Formula  Space group  Case  Functional  Remark  Result
rhombohedral Ag₂SnCl₆  R-3  -  r2SCAN  -  mean nearest-neighbour distance 2.516 angstrom; lattice parameter a 6.724 angstrom; ⟨d⟩ from the Sn site to its 6 NNs 2.463 angstrom
tetragonal HfZrRu₂Sb₂  P-4m2  +2.4% strain applied along the [110] axis  r2SCAN  without LO-TO splitting  ω_max(Γ) 204 cm-1
rhombohedral LaHfPd₂  R-3m  -  r2SCAN  -  CIELAB lightness 77; CIE a* 3; b* (CIELAB color) 9; metric chroma C*_ab 10
monoclinic fluorosulfonyl azide  Cc  -  r2SCAN+rVV10 shifted to the HSE06 gap  -  threshold energy for direct absorption of 1 per micrometer 6.15 eV; computed excess of the optical onset over the energy gap 0.08 eV; threshold energy for direct absorption of 10 per micrometer 6.82 eV; absorption coefficient at 589 nm from direct transitions 0.00 per μm; ideal PCE at 0.5 μm absorber thickness (direct transitions only) 0.0 %
orthorhombic BaMgZn₂Ga  Imm2  -  r2SCAN  -  plasma energy ħω_p 4.43 eV; square root of the mean-square Fermi velocity 5.72 ×10⁵ m/s; ρ_0λ product 16.1 ×10⁻¹⁶ Ω m²; minimum plasma frequency 4.05 eV; maximum plasma frequency 4.96 eV; product of resistivity and electron mean free path along the most favourable axis 15.6 ×10⁻¹⁶ Ω m²
In_Si at the TiN(001)/Si(001) interface  -  sheet concentration of 1.35×10¹⁴ atoms/cm²  HSE06  an idealized interface; the same calculation in r2SCAN failed its lab check  impurity energy at the interface relative to the Si interior -1.87 eV
ScHfZnIn  P4mm  -  r2SCAN  -  ΔH_f -0.34 eV per atom
tetragonal SrSmAlO₄  I4mm  -  r2SCAN  4f levels left out  energy above hull (E_hull) 8 meV/atom; calculated density 6.44 g cm⁻³